When Ti2C [P-3m1] is calculated with DFT-r2SCAN, the titanium 3d density of states at the Fermi energy per eV per titanium atom is 0.74 and the carbon 2p density of states at the Fermi energy per eV per carbon atom is 0.081.
We ran DFT-r2SCAN on Zr3Rh2AuZn3 [P-62m] and found that its zirconium 4d density of states at the Fermi energy per eV per zirconium atom is 1.04, its rhodium 4d density of states at the Fermi energy per eV per rhodium atom is 0.36, its gold 5d density of states at the Fermi energy per eV per gold atom is 0.061 and its zinc 3d density of states at the Fermi energy per eV per zinc atom is 0.010.
When La2Rh4PtGe3 [P-4m2] is calculated with DFT-r2SCAN, the lanthanum 5d density of states at the Fermi energy per eV per lanthanum atom is 0.53, the lanthanum 4f density of states at the Fermi energy per eV per lanthanum atom is 0.084, the rhodium 4d density of states at the Fermi energy per eV per rhodium atom is 0.52, the platinum 5d density of states at the Fermi energy per eV per platinum atom is 0.69, the germanium 4s density of states at the Fermi energy per eV per germanium atom is 0.046 and the germanium 4p density of states at the Fermi energy per eV per germanium atom is 0.35.
We ran DFT-r2SCAN on Hf6TaSn [Pm-3] and found that its hafnium 5d density of states at the Fermi energy per eV per hafnium atom is 1.22, its tantalum 5d density of states at the Fermi energy per eV per tantalum atom is 0.77, its tin 5s density of states at the Fermi energy per eV per tin atom is 0.026 and its tin 5p density of states at the Fermi energy per eV per tin atom is 0.22.
When ZrTi5Sn3 [P63/mcm] is calculated with DFT-r2SCAN, the zirconium 4d density of states at the Fermi energy per eV per zirconium atom is 0.085, the titanium 3d density of states at the Fermi energy per eV per titanium atom is 0.14, the tin 5s density of states at the Fermi energy per eV per tin atom is 0.002 and the tin 5p density of states at the Fermi energy per eV per tin atom is 0.014.
We ran r2SCAN+rVV10 on AgCd2GaSe2S2 [Pm] and found that its silver 4d density of states at the Fermi energy per eV per silver atom is 0.081, its cadmium 4d density of states at the Fermi energy per eV per cadmium atom is 0.002, its gallium 4s density of states at the Fermi energy per eV per gallium atom is 0.015, its gallium 4p density of states at the Fermi energy per eV per gallium atom is 0.008, its selenium 4p density of states at the Fermi energy per eV per selenium atom is 0.023 and its sulfur 3p density of states at the Fermi energy per eV per sulfur atom is 0.087.
When Sc3Ru2RhSn3 [P-62m] is calculated with DFT-r2SCAN, the scandium 3d density of states at the Fermi energy per eV per scandium atom is 0.79, the ruthenium 4d density of states at the Fermi energy per eV per ruthenium atom is 0.95, the rhodium 4d density of states at the Fermi energy per eV per rhodium atom is 0.64, the tin 5s density of states at the Fermi energy per eV per tin atom is 0.020 and the tin 5p density of states at the Fermi energy per eV per tin atom is 0.55.
When HfVB4 [P6/mmm] is calculated with DFT-r2SCAN, the hafnium 5d density of states at the Fermi energy per eV per hafnium atom is 0.29, the vanadium 3d density of states at the Fermi energy per eV per vanadium atom is 1.15 and the boron 2p density of states at the Fermi energy per eV per boron atom is 0.080.
We ran DFT-r2SCAN on Sc2Ir [Fd-3m] and found that its scandium 3d density of states at the Fermi energy per eV per scandium atom is 1.15 and its iridium 5d density of states at the Fermi energy per eV per iridium atom is 0.19.
We ran DFT-r2SCAN on Sr2YPd4Ge3 [P-4m2] and found that its strontium 4d density of states at the Fermi energy per eV per strontium atom is 0.39, its yttrium 4d density of states at the Fermi energy per eV per yttrium atom is 0.53, its palladium 4d density of states at the Fermi energy per eV per palladium atom is 0.24, its germanium 4s density of states at the Fermi energy per eV per germanium atom is 0.045 and its germanium 4p density of states at the Fermi energy per eV per germanium atom is 0.50.
When V2CrIr9 [P4/mmm] is calculated with DFT-r2SCAN, the vanadium 3d density of states at the Fermi energy per eV per vanadium atom is 0.72, the chromium 3d density of states at the Fermi energy per eV per chromium atom is 1.07 and the iridium 5d density of states at the Fermi energy per eV per iridium atom is 0.52.
When ZrTi3Co2 [Cmcm] is calculated with DFT-r2SCAN, the zirconium 4d density of states at the Fermi energy per eV per zirconium atom is 0.75, the titanium 3d density of states at the Fermi energy per eV per titanium atom is 0.92 and the cobalt 3d density of states at the Fermi energy per eV per cobalt atom is 0.47.